Calculations on P63/mmc Mg(10-10) on P63mc GaN(10-10) with r2SCAN+rVV10 with HSE06 band edges (remark: this method failed a lab check: a barrier's change between two metals on one substrate) yield a Schottky barrier height for electrons of 1.47 eV and a Schottky barrier height for holes of 1.73 eV. Measurements on Mg on GaN find a Schottky barrier for electrons of 0.77 eV (ion sputtered and annealed surface, XPS) and a Schottky barrier for holes of 1.92 eV (p-type, ion sputtered and annealed, XPS).
With HSE06 hybrid DFT, we obtain for Mg2CdY3Cu3 (Amm2) a calculated band gap of 0.00 eV.
Calculations on Ta2NbGa (P4/mmm) with r2SCAN meta-GGA yield a worst-axis ρ_0λ of 17.2 ×10⁻¹⁶ Ω m².
Calculations on hexagonal Ti3Al (0001) on orthorhombic Ta3N5 (110) with r2SCAN+rVV10 yield a shortest interatomic distance across the interface of 1.92 Å and a dipole-induced potential shift at the interface of 0.09 eV.
Calculations on Im-3m Mo(100) on P63mc GaN(10-10) with r2SCAN+rVV10 (remark: this method failed a lab check: work of separation) yield a work of separation W_sep of 2.98 J/m².
With r2SCAN+rVV10, we obtain for orthorhombic SiP2 (Pnma) (at 300 K) a median group speed of heat-carrying modes in the direction of poorest heat conduction of 1.6 km/s and a median lifetime of heat-carrying phonons along the direction of lowest thermal conductivity of 66 ps.
Calculations on a PtNi4Cu4(100) slab (I4/mmm) (film 7.6 angstroms in thickness) with HSE03 yield a density of states within about 0.2 eV of the Fermi energy of 0.286 states/eV per atom, a spin polarisation near the Fermi level of -5.37 % and a maximum site-projected spin moment of 1.038 Bohr magnetons.
Calculations on the Ba3Al/ZrO2 interface with r2SCAN with HSE06 band edges (remark: a learned potential made the glass; doubtful) yield a Schottky barrier height for holes of 4.38 eV.
With r2SCAN+rVV10, we obtain for cubic Cu3Au (110) on hexagonal YCu5 (10-10) a work of separation W_sep of 3.13 J/m², a shortest interatomic distance across the interface of 2.39 Å and a work function difference (Cu3Au minus YCu5) of 1.37 eV.
With r2SCAN+rVV10, we obtain for tetragonal NiF2 (100) on cubic BN (110) a work of separation W_sep of 1.05 J/m², a shortest interatomic distance across the interface of 1.46 Å and a dipole-induced potential shift at the interface of -0.37 eV.
Calculations on SrCaAuBi (F-43m) with r2SCAN+rVV10 yield a ∂E_g/∂p of -32.2 meV/GPa, a calculated change in band gap per unit volumetric strain of 1.43 eV, a calculated dE_g^dir/d ln V of -0.56 eV and a hydrostatic bulk modulus of 44.4 GPa.
Calculations on ZrNbAlC (P63mc) with PBEsol+DMFT yield a largest local d moment surviving at long times in the paramagnet of 0.032 Bohr magnetons, a largest instantaneous d-shell moment m_inst of 1.690 Bohr magnetons and a quasiparticle mass enhancement of 1.036.